Simulation summary

Q: What does r²SCAN+rVV10 give for Bi$_{2}$Sr$_{2}$O$_{2}$Te$_{3}$ in C2/m?
A: The rms displacement of Sr along the a axis at 298 K is 0.112 Å, the √⟨u_b²⟩ of Sr at 298 K is 0.106 Å, the rms displacement of Sr along c at 298 K is 0.109 Å, the rms displacement of Bi along the a axis at 298 K is 0.113 Å, the √⟨u_b²⟩ of Bi at 298 K is 0.103 Å and the rms displacement of Bi along c at 298 K is 0.098 Å.

Task: estimate the r²SCAN+rVV10 result for MgBa$_{2}$Sb$_{2}$ in Ibam.
Answer: rms displacement of Sb along the a axis at 298 K 0.125 Å, √⟨u_b²⟩ of Sb at 298 K 0.114 Å and rms displacement of Sb along c at 298 K 0.107 Å

Task: estimate the DFT (r2SCAN) result for ScY$_{3}$S$_{6}$ in R$\bar{3}$.
Answer: rms displacement of Y along c at 298 K 0.093 Å, 298 K rms displacement ⟨u_⊥c²⟩^(1/2) of yttrium atoms 0.090 Å, rms displacement of Sc along c at 298 K 0.096 Å, 298 K rms displacement ⟨u_⊥c²⟩^(1/2) of scandium atoms 0.090 Å, rms displacement of S along c at 298 K 0.105 Å and 298 K rms displacement ⟨u_⊥c²⟩^(1/2) of sulfur atoms 0.093 Å

Q: What does DFT (r2SCAN) give for GaFe$_{5}$ in Cmmm?
A: The rms displacement of Fe along the a axis at 298 K is 0.071 Å, the √⟨u_b²⟩ of Fe at 298 K is 0.071 Å, the rms displacement of Fe along c at 298 K is 0.072 Å, the rms displacement of Ga along the a axis at 298 K is 0.072 Å, the √⟨u_b²⟩ of Ga at 298 K is 0.078 Å and the rms displacement of Ga along c at 298 K is 0.077 Å.

Task: estimate the r²SCAN+U result for MnSr$_{2}$O$_{3}$F in P4/nmm.
Answer: rms displacement of Sr along c at 298 K 0.073 Å, 298 K rms displacement ⟨u_⊥c²⟩^(1/2) of strontium atoms 0.081 Å, rms displacement of Mn along c at 298 K 0.070 Å, 298 K rms displacement ⟨u_⊥c²⟩^(1/2) of manganese atoms 0.055 Å, rms displacement of O along c at 298 K 0.097 Å and 298 K rms displacement ⟨u_⊥c²⟩^(1/2) of oxygen atoms 0.081 Å

Task: estimate the DFT (r2SCAN) result for HfGeS in P4/nmm.
Answer: rms displacement of Hf along c at 298 K 0.058 Å, 298 K rms displacement ⟨u_⊥c²⟩^(1/2) of hafnium atoms 0.062 Å, rms displacement of Ge along c at 298 K 0.066 Å, 298 K rms displacement ⟨u_⊥c²⟩^(1/2) of germanium atoms 0.063 Å, rms displacement of S along c at 298 K 0.066 Å and 298 K rms displacement ⟨u_⊥c²⟩^(1/2) of sulfur atoms 0.068 Å

Task: estimate the r²SCAN+U result for BaMn(PO4)2 in P-3.
Answer: rms displacement of O along c at 298 K 0.098 Å and 298 K rms displacement ⟨u_⊥c²⟩^(1/2) of oxygen atoms 0.083 Å

Task: estimate the DFT (r2SCAN) result for SnMgCa in Pnma.
Answer: rms displacement of Ca along the a axis at 298 K 0.105 Å, √⟨u_b²⟩ of Ca at 298 K 0.109 Å, rms displacement of Ca along c at 298 K 0.109 Å, rms displacement of Mg along the a axis at 298 K 0.115 Å, √⟨u_b²⟩ of Mg at 298 K 0.104 Å and rms displacement of Mg along c at 298 K 0.103 Å

Q: What does DFT (r2SCAN) give for Cs2IrTe3O12 in C2/m?
A: The rms displacement of Cs along the a axis at 298 K is 0.113 Å, the √⟨u_b²⟩ of Cs at 298 K is 0.123 Å, the rms displacement of Cs along c at 298 K is 0.114 Å, the rms displacement of Ir along the a axis at 298 K is 0.047 Å, the √⟨u_b²⟩ of Ir at 298 K is 0.057 Å and the rms displacement of Ir along c at 298 K is 0.050 Å.

Q: What does DFT (r2SCAN) give for Y3SbO7 in Cmcm?
A: The rms displacement of O along the a axis at 298 K is 0.091 Å, the √⟨u_b²⟩ of O at 298 K is 0.082 Å and the rms displacement of O along c at 298 K is 0.074 Å.

Task: estimate the DFT (r2SCAN) result for KP$_{4}$N$_{7}$ in Pnma.
Answer: rms displacement of K along the a axis at 298 K 0.130 Å, √⟨u_b²⟩ of K at 298 K 0.116 Å, rms displacement of K along c at 298 K 0.123 Å, rms displacement of P along the a axis at 298 K 0.056 Å, √⟨u_b²⟩ of P at 298 K 0.055 Å and rms displacement of P along c at 298 K 0.053 Å

Task: estimate the DFT (r2SCAN) result for Zn$_{2}$MgCuSe$_{4}$ in I$\bar{4}$2m.
Answer: rms displacement of Cu along c at 298 K 0.113 Å, 298 K rms displacement ⟨u_⊥c²⟩^(1/2) of copper atoms 0.128 Å, rms displacement of Mg along c at 298 K 0.124 Å, 298 K rms displacement ⟨u_⊥c²⟩^(1/2) of magnesium atoms 0.127 Å, rms displacement of Zn along c at 298 K 0.123 Å and 298 K rms displacement ⟨u_⊥c²⟩^(1/2) of zinc atoms 0.123 Å

Task: estimate the DFT (r2SCAN) result for Al$_{2}$S$_{3}$ (dialuminum trisulfide) in Cc.
Answer: rms displacement of Al along the a axis at 298 K 0.101 Å, √⟨u_b²⟩ of Al at 298 K 0.101 Å, rms displacement of Al along c at 298 K 0.094 Å, rms displacement of S along the a axis at 298 K 0.104 Å, √⟨u_b²⟩ of S at 298 K 0.105 Å and rms displacement of S along c at 298 K 0.104 Å

Q: What does r²SCAN+rVV10 give for Sn$_{2}$CaTe$_{3}$ in Immm?
A: The rms displacement of Ca along the a axis at 298 K is 0.113 Å, the √⟨u_b²⟩ of Ca at 298 K is 0.114 Å, the rms displacement of Ca along c at 298 K is 0.115 Å, the rms displacement of Sn along the a axis at 298 K is 0.136 Å, the √⟨u_b²⟩ of Sn at 298 K is 0.140 Å and the rms displacement of Sn along c at 298 K is 0.135 Å.

Task: estimate the r²SCAN+U result for BaLa3Ti4O12 in P1.
Answer: rms displacement of Ti along the a axis at 298 K 0.061 Å, √⟨u_b²⟩ of Ti at 298 K 0.060 Å, rms displacement of Ti along c at 298 K 0.061 Å, rms displacement of O along the a axis at 298 K 0.090 Å, √⟨u_b²⟩ of O at 298 K 0.084 Å and rms displacement of O along c at 298 K 0.086 Å

Task: estimate the DFT (r2SCAN) result for CoFe$_{2}$ in Cmmm.
Answer: rms displacement of Fe along the a axis at 298 K 0.059 Å, √⟨u_b²⟩ of Fe at 298 K 0.060 Å, rms displacement of Fe along c at 298 K 0.059 Å, rms displacement of Co along the a axis at 298 K 0.059 Å, √⟨u_b²⟩ of Co at 298 K 0.060 Å and rms displacement of Co along c at 298 K 0.059 Å

Task: estimate the DFT (r2SCAN) result for α-sodium monouranate.
Answer: rms displacement of O along the a axis at 298 K 0.102 Å, √⟨u_b²⟩ of O at 298 K 0.107 Å and rms displacement of O along c at 298 K 0.093 Å

Task: estimate the DFT (r2SCAN) result for ZnMgS$_{2}$ in P$\bar{4}$m2.
Answer: rms displacement of Mg along c at 298 K 0.108 Å, 298 K rms displacement ⟨u_⊥c²⟩^(1/2) of magnesium atoms 0.108 Å, rms displacement of Zn along c at 298 K 0.110 Å, 298 K rms displacement ⟨u_⊥c²⟩^(1/2) of zinc atoms 0.109 Å, rms displacement of S along c at 298 K 0.098 Å and 298 K rms displacement ⟨u_⊥c²⟩^(1/2) of sulfur atoms 0.099 Å

Q: What does DFT (r2SCAN) give for Th$_{2}$B$_{2}$C$_{3}$ in Pnnm?
A: The rms displacement of Th along the a axis at 298 K is 0.060 Å, the √⟨u_b²⟩ of Th at 298 K is 0.057 Å, the rms displacement of Th along c at 298 K is 0.060 Å, the rms displacement of B along the a axis at 298 K is 0.067 Å, the √⟨u_b²⟩ of B at 298 K is 0.069 Å and the rms displacement of B along c at 298 K is 0.082 Å.

Q: What does DFT (r2SCAN) give for Zn$_{4}$KSbO$_{7}$ in P6$_{3}$mc?
A: The rms displacement of K along c at 298 K is 0.125 Å, the 298 K rms displacement ⟨u_⊥c²⟩^(1/2) of potassium atoms is 0.130 Å, the rms displacement of Zn along c at 298 K is 0.084 Å, the 298 K rms displacement ⟨u_⊥c²⟩^(1/2) of zinc atoms is 0.082 Å, the rms displacement of Sb along c at 298 K is 0.060 Å and the 298 K rms displacement ⟨u_⊥c²⟩^(1/2) of antimony atoms is 0.061 Å.

Task: estimate the DFT (r2SCAN) result for CrB-type nickel monoboride.
Answer: rms displacement of Ni along the a axis at 298 K 0.066 Å, √⟨u_b²⟩ of Ni at 298 K 0.057 Å, rms displacement of Ni along c at 298 K 0.068 Å, rms displacement of B along the a axis at 298 K 0.072 Å, √⟨u_b²⟩ of B at 298 K 0.066 Å and rms displacement of B along c at 298 K 0.063 Å

Task: estimate the DFT (r2SCAN) result for Cu$_{3}$AsS$_{4}$ in Pmn2$_{1}$.
Answer: rms displacement of S along the a axis at 298 K 0.095 Å, √⟨u_b²⟩ of S at 298 K 0.094 Å and rms displacement of S along c at 298 K 0.089 Å

Q: What does r²SCAN+U give for MoSnGaO$_{6}$ in P4$_{2}$nm?
A: The rms displacement of O along c at 298 K is 0.063 Å and the 298 K rms displacement ⟨u_⊥c²⟩^(1/2) of oxygen atoms is 0.073 Å.

Q: What does DFT (r2SCAN) give for ZrTiO4 in P2/c?
A: The rms displacement of O along the a axis at 298 K is 0.071 Å, the √⟨u_b²⟩ of O at 298 K is 0.072 Å and the rms displacement of O along c at 298 K is 0.072 Å.

Q: What does r²SCAN+rVV10 give for GaLa$_{5}$Se$_{8}$ in I$\bar{4}$?
A: The rms displacement of La along c at 298 K is 0.090 Å, the 298 K rms displacement ⟨u_⊥c²⟩^(1/2) of lanthanum atoms is 0.092 Å, the rms displacement of Ga along c at 298 K is 0.213 Å, the 298 K rms displacement ⟨u_⊥c²⟩^(1/2) of gallium atoms is 0.177 Å, the rms displacement of Se along c at 298 K is 0.094 Å and the 298 K rms displacement ⟨u_⊥c²⟩^(1/2) of selenium atoms is 0.099 Å.

Q: What does DFT (r2SCAN) give for delafossite CuSmO$_{2}$?
A: The rms displacement of Sm along c at 298 K is 0.137 Å, the 298 K rms displacement ⟨u_⊥c²⟩^(1/2) of samarium atoms is 0.070 Å, the rms displacement of Cu along c at 298 K is 0.083 Å, the 298 K rms displacement ⟨u_⊥c²⟩^(1/2) of copper atoms is 0.132 Å, the rms displacement of O along c at 298 K is 0.087 Å and the 298 K rms displacement ⟨u_⊥c²⟩^(1/2) of oxygen atoms is 0.098 Å.

Task: estimate the r²SCAN+U result for Cs4CdNi3F12 in R-3m.
Answer: rms displacement of Cs along c at 298 K 0.125 Å, 298 K rms displacement ⟨u_⊥c²⟩^(1/2) of cesium atoms 0.113 Å, rms displacement of Cd along c at 298 K 0.085 Å, 298 K rms displacement ⟨u_⊥c²⟩^(1/2) of cadmium atoms 0.084 Å, rms displacement of Ni along c at 298 K 0.081 Å and 298 K rms displacement ⟨u_⊥c²⟩^(1/2) of nickel atoms 0.091 Å

Q: What does DFT (r2SCAN) give for Cr$_{8}$ZnCu$_{3}$Se$_{16}$ in R3m?
A: The rms displacement of Cu along c at 298 K is 0.099 Å, the 298 K rms displacement ⟨u_⊥c²⟩^(1/2) of copper atoms is 0.099 Å, the rms displacement of Zn along c at 298 K is 0.099 Å, the 298 K rms displacement ⟨u_⊥c²⟩^(1/2) of zinc atoms is 0.098 Å, the rms displacement of Cr along c at 298 K is 0.086 Å and the 298 K rms displacement ⟨u_⊥c²⟩^(1/2) of chromium atoms is 0.086 Å.

Q: What does DFT (r2SCAN) give for VAlLa$_{3}$S$_{7}$ in P6$_{3}$?
A: The rms displacement of La along c at 298 K is 0.099 Å, the 298 K rms displacement ⟨u_⊥c²⟩^(1/2) of lanthanum atoms is 0.088 Å, the rms displacement of Al along c at 298 K is 0.081 Å, the 298 K rms displacement ⟨u_⊥c²⟩^(1/2) of aluminum atoms is 0.095 Å, the rms displacement of V along c at 298 K is 0.086 Å and the 298 K rms displacement ⟨u_⊥c²⟩^(1/2) of vanadium atoms is 0.082 Å.

Task: estimate the r²SCAN+rVV10 result for KGe$_{3}$As$_{3}$ in Pnma.
Answer: rms displacement of As along the a axis at 298 K 0.124 Å, √⟨u_b²⟩ of As at 298 K 0.098 Å and rms displacement of As along c at 298 K 0.114 Å

Q: What does r²SCAN+rVV10 give for Sr$_{4}$As$_{2}$O in I4/mmm?
A: The rms displacement of Sr along c at 298 K is 0.118 Å, the 298 K rms displacement ⟨u_⊥c²⟩^(1/2) of strontium atoms is 0.116 Å, the rms displacement of As along c at 298 K is 0.086 Å, the 298 K rms displacement ⟨u_⊥c²⟩^(1/2) of arsenic atoms is 0.112 Å, the rms displacement of O along c at 298 K is 0.285 Å and the 298 K rms displacement ⟨u_⊥c²⟩^(1/2) of oxygen atoms is 0.077 Å.

Q: What does DFT (r2SCAN) give for RuAsTe in P2$_{1}$/c?
A: The rms displacement of Ru along the a axis at 298 K is 0.056 Å, the √⟨u_b²⟩ of Ru at 298 K is 0.054 Å, the rms displacement of Ru along c at 298 K is 0.054 Å, the rms displacement of As along the a axis at 298 K is 0.066 Å, the √⟨u_b²⟩ of As at 298 K is 0.063 Å and the rms displacement of As along c at 298 K is 0.066 Å.